| Formula | Space group | Theory | Remark | Result | experiment |
|---|---|---|---|---|---|
| WSc2N4 | #187 | r2SCAN meta-GGA | - | ρ_calc 7.32 g cm⁻³; atomisation energy per atom 6.11 eV/atom; density of states at the Fermi level 0.13 per eV per atom | - |
| melt-quenched amorphous Al0.92Si0.08O1.54 | - | r²SCAN+rVV10 | a learned potential made the glass | density d 3.19 g cm⁻³ | - |
| Gd2H4S | #166 | r²SCAN+rVV10 | - | ρ_calc 6.81 g cm⁻³; signed distance to the hull of all other phases (positive above) -24 meV/atom; atomisation energy per atom 4.19 eV/atom | - |
| Co5Ti | #65 | r2SCAN meta-GGA | - | ρ_calc 8.31 g cm⁻³; atomisation energy per atom 4.82 eV/atom; density of states at the Fermi level 0.64 per eV per atom | - |
| ordered SrGe0.5Si3.5O9 | #1 | r2SCAN meta-GGA | - | ρ_calc 3.13 g cm⁻³; atomisation energy per atom 6.17 eV/atom | - |
| zinc antimonate (ZnSb2O6) | #136 | r2SCAN meta-GGA | - | ρ_calc 6.60 g cm⁻³; signed distance to the hull of all other phases (positive above) -117 meV/atom; atomisation energy per atom 4.23 eV/atom | density = 6.635 g/cm³ (ordoñezite) |
| melt-quenched amorphous Si0.59Ca0.41O1.59 | - | r²SCAN+rVV10 | a learned potential made the glass | volumetric mass density 2.713 g cm⁻³; modulus of elasticity in tension 71.015 GPa; mean coordination of the cations 4.868; bond length averaged over all bonds 2.015 Å; per-atom formation energy -3.159 eV/atom | - |
| NaC2H | Pbcm | r²SCAN+rVV10 | - | ρ_calc 1.70 g cm⁻³; signed distance to the hull of all other phases (positive above) 56 meV/atom; atomisation energy per atom 4.82 eV/atom; density of states at the Fermi level 0.04 per eV per atom | - |
| strontium metavanadate (SrV2O6) | #62 | r2SCAN meta-GGA | - | ρ_calc 4.22 g cm⁻³; signed distance to the hull of all other phases (positive above) -3 meV/atom; atomisation energy per atom 5.95 eV/atom | - |
| Pb4Ge2S3Se3 | C2/m | HSE06 hybrid DFT | - | ρ_calc 6.922 g cm⁻³; mean distance to the closest neighbouring atom 2.787 Å; a-axis lattice constant 18.27 Å; cell parameter along the b axis 4.122 Å; unit-cell parameter c 8.563 Å; β (conventional cell) 103.5 deg | - |
| In2CuGeO6 | #59 | r2SCAN meta-GGA | - | ρ_calc 6.69 g cm⁻³; signed distance to the hull of all other phases (positive above) 35 meV/atom; atomisation energy per atom 4.56 eV/atom | - |
| MoOF4 | P4/n | r2SCAN meta-GGA | - | ρ_calc 3.62 g cm⁻³; signed distance to the hull of all other phases (positive above) 8 meV/atom; atomisation energy per atom 4.61 eV/atom | - |
| melt-quenched amorphous Si0.55K0.23Mg0.22O1.44 | - | r²SCAN+rVV10 | a learned potential made the glass | volumetric mass density 2.440 g cm⁻³; modulus of elasticity in tension 57.365 GPa; mean coordination of the cations 4.823; bond length averaged over all bonds 2.131 Å; per-atom formation energy -2.886 eV/atom | - |
| TaMnBa2O6 | #131 | r2SCAN meta-GGA | - | ρ_calc 7.54 g cm⁻³; signed distance to the hull of all other phases (positive above) 19 meV/atom; atomisation energy per atom 6.24 eV/atom; density of states at the Fermi level 0.08 per eV per atom | - |
| Sn3Sc2N4 | #160 | r²SCAN+rVV10 | - | ρ_calc 6.12 g cm⁻³; signed distance to the hull of all other phases (positive above) 106 meV/atom; atomisation energy per atom 5.13 eV/atom; density of states at the Fermi level 0.11 per eV per atom | - |
| Sc6S | #162 | r2SCAN meta-GGA | - | ρ_calc 3.005 g cm⁻³; mean distance to the closest neighbouring atom 2.492 Å; a-axis lattice constant 5.925 Å; unit-cell parameter c 5.485 Å; avg. NN distance at the S site (6 neighbors) 2.492 Å | - |